Computed values

crystal	space group	functional	result	lab value
UK2Sb2Se6	C2/m	r2SCAN+rVV10	Sb quadrupolar coupling constant C_Q (absolute value) 44.6 MHz; highest ν_NQR(Sb) 12.8 MHz	-
Fe22Mg7O40	Cm	r2SCAN+U	formation enthalpy -1.93 eV per atom	-
rock-salt NaBr	Fm-3m	r2SCAN and r2SCAN+rVV10	ion-clamped dielectric constant 2.75; vibrational part of the static dielectric constant 2.94; index of refraction 1.66; optical anisotropy Δn 0.000; electronic zero-frequency reflectivity R(0) 0.061; high-frequency polarizability α_∞ 4.50 Å³ per formula unit	electronic permittivity = 2.6 (NaCl structure, 290 K), refractive index = 1.641 (NaCl type, at 589 nm, 291 K)
InBF4	Pmn2_1	DFT-r2SCAN	B quadrupolar coupling constant C_Q (absolute value) 0.147 MHz; highest ν_NQR(B) 0.073 MHz	-